- KSmF4 in Pnma, orthorhombic, T = 300 K: r2SCAN meta-GGA median group velocity of heat-carrying phonons along the direction of highest thermal conductivity 2.0 km/s, median relaxation time τ of the heat carriers in the direction of maximum thermal conductivity 3.6 ps
- RbMg4Sb3 in P4/mmm, tetragonal, T = 300 K: r2SCAN+rVV10 median phonon group velocity (heat-carrying modes, minimum-κ direction) 1.4 km/s, median lifetime of heat-carrying phonons along the direction of lowest thermal conductivity 30 ps
- K2NaBP2 in C2/m, monoclinic, T = 300 K: r2SCAN+rVV10 median vg (heat carriers) 2.1 km/s
- PrV2O6(IO3) in Pbcm, orthorhombic, T = 600 K: r2SCAN meta-GGA median group velocity of heat-carrying phonons along the direction of highest thermal conductivity 1.9 km/s, median relaxation time τ of the heat carriers in the direction of maximum thermal conductivity 0.57 ps
- palmierite-type Sr3(PO4)2, T = 300 K: r2SCAN meta-GGA median vg (heat carriers) 2.7 km/s, median τph (heat carriers) 2.0 ps
- TaS3 in P21/m, at 600 K: r2SCAN+rVV10 median phonon group velocity (heat-carrying modes, minimum-κ direction) 1.4 km/s, median lifetime of heat-carrying phonons along the direction of lowest thermal conductivity 42 ps
- MgGa4O7 in C2/c, monoclinic, T = 300 K: r2SCAN meta-GGA median group velocity of heat-carrying phonons along the direction of highest thermal conductivity 2.5 km/s, median relaxation time τ of the heat carriers in the direction of maximum thermal conductivity 10 ps
- ZrTeS2 in P21/m, monoclinic, T = 600 K: r2SCAN+rVV10 median group velocity of heat-carrying phonons along the direction of highest thermal conductivity 2.1 km/s, median relaxation time τ of the heat carriers in the direction of maximum thermal conductivity 9.3 ps
- Ba2NiZrS5 in Cmc21, at 600 K: r2SCAN+rVV10 median group velocity of heat-carrying phonons along the direction of highest thermal conductivity 1.7 km/s, median relaxation time τ of the heat carriers in the direction of maximum thermal conductivity 3.0 ps
- Dy2CuB8O16 in P21/c, monoclinic, T = 600 K: r2SCAN meta-GGA median group velocity of heat-carrying phonons along the direction of highest thermal conductivity 2.4 km/s, median relaxation time τ of the heat carriers in the direction of maximum thermal conductivity 0.88 ps
- CdSe in P63/m, hexagonal, T = 300 K: r2SCAN+rVV10 median phonon group velocity (heat-carrying modes, minimum-κ direction) 0.92 km/s, median lifetime of heat-carrying phonons along the direction of lowest thermal conductivity 28 ps
- Lu2CAt2 in P-3m1, trigonal, T = 300 K: r2SCAN+rVV10 median group velocity of heat-carrying phonons along the direction of highest thermal conductivity 1.5 km/s, median relaxation time τ of the heat carriers in the direction of maximum thermal conductivity 10 ps